1. Ni2NbSb (P63/mmc): r2SCAN mean Bader basin volume (Ni) 12.8 Å³, mean Bader basin volume (Nb) 14.3 Å³, mean Bader basin volume (Sb) 19.8 Å³
2. CH6Cl6N3Sb (P21/c): r2SCAN+rVV10 mean Bader basin volume (Sb) 12.2 Å³, mean Bader basin volume (C) 4.0 Å³, mean Bader basin volume (N) 16.4 Å³, mean Bader basin volume (H) 3.1 Å³, mean Bader basin volume (Cl) 31.2 Å³
3. K2PuOs3O12 (C2): r2SCAN mean Bader basin volume (K) 23.3 Å³, mean Bader basin volume (Pu) 15.1 Å³, mean Bader basin volume (Os) 10.1 Å³, mean Bader basin volume (O) 14.7 Å³
4. Sr2Pd5Sn4 (Fmmm): r2SCAN mean Bader basin volume (Sr) 20.7 Å³, mean Bader basin volume (Pd) 23.8 Å³, mean Bader basin volume (Sn) 23.7 Å³